DFT results

Q: What does r2SCAN+rVV10 give for TlRbAsS₃ [C2/m]?
A: The cell volume V (24 atoms) is 708.0 Å³.

Task: estimate the LDA result for Zn3CuS4 [P-43m].
Answer: volume of the unit cell (Z = 1) 146.9 Å³

Task: estimate the r²SCAN result for Zr₈RhY₇N₁₆ [P1̄].
Answer: volume of the unit cell (32 atoms) 417.0 Å³

Task: estimate the r²SCAN result for tetragonal HfO₂.
Answer: unit-cell volume 66.55 Å³ and number of formula units Z 2